Calculated properties

When monoclinic niobium tantalum carbide (NbTaC) (space group P2<sub>1</sub>/m) is calculated with HSE06, the unit cell volume (Z = 2) is 82.91 Å³ and the volume per atom is 13.82 Å³.

When orthorhombic ordered Zn<sub>0.25</sub>Hg<sub>0.75</sub>Se (space group Amm2) is calculated with N12, the cell volume V is 442.9 Å³ and the number of atoms in the cell is 16.

We ran r2SCAN on Th2Zn17-type Sm<sub>2</sub>Fe<sub>15</sub>Al<sub>2</sub> and found that its cell volume (hexagonal axes) is 810.5 Å³ and its number of formula units Z is 3.

We ran r2SCAN+rVV10 on hexagonal sodium magnesium selenide (Na<sub>6</sub>MgSe<sub>4</sub>) (space group P6<sub>3</sub>mc) and found that its volume of the conventional unit cell (Z = 2) is 543.0 Å³.